DFT results

RaN2 [C2/c]
functional: r2SCAN
nearest neighbours (N–N): 1.24 Å
nearest neighbours (Ra–N): 2.75 Å

BiSb₃ [R3̄m, rhombohedral]
functional: r²SCAN+rVV10
shear modulus: 22.7 GPa
Young's modulus: 56.6 GPa
Poisson ratio: 0.25
density: 7.40 g/cm³
hydrostatic bulk modulus: 33.4 GPa
universal anisotropy index: 2.8

silver aluminum selenide (101) [I4̄2d] contacted by sodium(110) [Im3̄m]
functional: r²SCAN+rVV10 with HSE06 band edges
remark: this method failed a lab check: a barrier's change between two metals on one substrate
electron barrier: 0.595 eV
hole barrier: 1.72 eV

NdCo₄B [P6/mmm, hexagonal]
functional: r2SCAN
remark: 4f moments left out
log moment slope with log volume: 1.41
hydrostatic bulk modulus: 153 GPa

Sc₅Cu₄Zn [P4/mmm, tetragonal]
functional: r2SCAN
nearest neighbours (Sc–Cu): 2.79 Å
nearest neighbours (Sc–Zn): 2.87 Å

Tl2CdSiS4 [I-42m], on the lattice of Tl2CdGeS4
functional: r2SCAN
hole mass (harmonic mean over directions): 0.847 m_e
shear modulus (Hill average): 11.82 GPa
Young's modulus (Hill average): 31.46 GPa
elastic constant C11: 48.91 GPa
elastic constant C12: 17.87 GPa

Cr₂NiRu [P4/mmm, tetragonal]
functional: r2SCAN
Neel temperature: 1210 K
mean field temperature: 1590 K
magnon bandwidth: 681 meV
fastest magnon speed: 130 km/s

La₅PSe₄ [I4/mmm, tetragonal]
functional: r²SCAN+rVV10
permittivity at 633 nm (ε1): 1.0
permittivity at 633 nm (ε2): 2.6